DFT results

At the HSE06 + spin-orbit coupling level, n-type conduction in Li$_{2}$IrIn (F$\bar{4}$3m) shows a maximum power factor per unit relaxation time (PF/τ) at 300 K of 1.2 ×10¹⁰ W/(m K² s), a maximum power factor per unit relaxation time (PF/τ) at 600 K of 5.0 ×10¹⁰ W/(m K² s) and a maximum power factor per unit relaxation time (PF/τ) at 900 K of 11 ×10¹⁰ W/(m K² s).